Computed values

formula; symmetry; functional; 589 nm absorption coefficient due to k-conserving transitions [per μm]
francium bismuth fluoride (Fr₃BiF₇); #8; r²SCAN shifted to the HSE06 gap; 0.00